Calculated properties

r2SCANh gives H4Ni3O5 (space group Pnma) (remark: the magnetic order is undecided) a net magnetic moment of 0.00 μB/formula unit.
r2SCAN gives HfNi2Si2Y (space group P-6m2) a net moment of 0.00 μB/formula unit.
HSE06 gives C6CrMo2Nb3 (space group C2/m) (remark: another spin order may be lower) a total magnetic moment of 1.36 μB/formula unit.
PBEsol predicts that C2Fe2Sm (space group I4/mmm) (remark: another spin order may be lower) has a total spin moment per formula unit of 5.32 μB.
r2SCAN predicts that As2NiRhY2 (space group Pmmn) has a M_tot per f.u. of 0.00 μ_B.
r2SCAN+U predicts that GeLiMn2O6 (space group P1) has a magnetic moment of 0.00 μB/formula unit.
r2SCAN gives MgMoO6Sc2 (space group R3) a magnetic moment of 0.00 μB per formula unit.
r2SCAN gives CKO3Tl (space group C2/c) a net moment of 0.00 μB/formula unit.
PBEsol gives InNi2O6Sb (space group R3) a net moment of 0.00 μB/formula unit.
r2SCAN+rVV10 gives As2EuIn2 (space group P63/mmc) a total magnetic moment per formula unit of 7.0 μB.
MS1 gives O7Si2VZr (space group C2) (remark: other calculations of this phase find no net moment) a net moment per formula unit of 3.00 μB.
r2SCAN+rVV10 gives Pb3CdI8 (space group R-3m) a magnetic moment of 0.00 μB/formula unit.
r2SCAN+rVV10 predicts that NaSc36As32Te8 (space group P3m1) has a net moment per formula unit of 0.00 μB.
r2SCAN gives diyttrium trisulfide (space group Pnma) a net magnetic moment of 0.00 μB/formula unit.
r2SCAN gives F4NiRb2 (space group I4/mmm) a net magnetic moment of 0.00 μB per formula unit.
r2SCAN gives Ni6Si2Tm3 (space group Im-3m) (remark: 4f moments left out) a net moment per formula unit of 0.00 μB.
r2SCAN gives InSbTe2 (space group P4/mmm) a net magnetic moment of 0.00 μB/formula unit.
HSEsol predicts that Cd7MgSTe31Zn24 (space group R3m) has a magnetic moment of 0.00 μB per formula unit.
r2SCAN+rVV10 gives MoS2Se2V (space group P-6m2) a total spin moment of 1.00 μB/formula unit.
LDA gives Co2FeGe (space group Pm-3m) (remark: another spin order may be lower) a net magnetic moment of 5.12 μB/formula unit.
r2SCAN gives NaLi3SiO4 (space group I4/m) a total spin moment per formula unit of 0.00 μB.
rSCAN predicts that VCu2Al (space group Fm-3m) (remark: another spin order may be lower) has a net magnetic moment of 2.13 μB per formula unit.
r2SCAN predicts that Ir2O5Sr (space group P42/mnm) (remark: the magnetic order is undecided) has a net magnetic moment of 1.62 μB/formula unit.
r2SCAN gives Li8Al (space group I4/mmm) a total spin moment per formula unit of 0.00 μB.